When Ir2Cu2SO5 (#8) is calculated with GGA-PBEsol, the unit-cell volume is 247.4 Å³ and the number of atoms in the cell is 20.
When Sc8Zr intermetallic (#42) is calculated with r²SCAN, the unit-cell volume is 892.4 Å³, the number of atoms in the cell is 36 and the volume per atom is 24.79 Å³.
We ran HISS on barium lead oxide (BaPbO2) (#123) and found that its unit-cell volume (Z = 1) is 76.70 Å³.
When MAX-phase Ta2GaC is calculated with vdW-DF-C09, the unit-cell volume (8 atoms) is 112.9 Å³ and the volume per atom is 14.12 Å³.
We ran r2SCANh on Cd3HgTe4 (Amm2) and found that its unit-cell volume is 591.7 Å³, its number of formula units Z is 2 and its volume per atom is 36.98 Å³.
When K2SeBr6 (#225) is calculated with r2SCAN+rVV10, the unit-cell volume is 1111 Å³, the number of formula units Z is 4 and the volume per atom is 30.86 Å³.
When ZrGa2 intermetallic (#65) is calculated with r2SCAN+rVV10, the unit-cell volume is 210.2 Å³ and the number of atoms in the cell is 12.
When NaInCl4 (I-4) is calculated with GGA-PBEsol, the unit-cell volume (12 atoms) is 399.9 Å³.
We ran MACE-MPA-0 (machine-learned potential) on Mo2Ni (I4/mcm) and found that its unit-cell volume is 166.6 Å³, its number of atoms in the cell is 12 and its volume per atom is 13.88 Å³.
When Ba2PbTi3O9 (P3m1) is calculated with GGA-PBE, the unit-cell volume is 198.1 Å³ and the number of formula units Z is 1.
When ordered Zn0.8Hg0.2S (#160) is calculated with BLYP, the unit-cell volume (hexagonal axes) is 687.4 Å³ and the number of atoms in the cell is 30.
We ran GGA-PBEsol on Mg2SiO4 (#36) and found that its unit-cell volume (Z = 4) is 244.5 Å³ and its volume per atom is 8.733 Å³.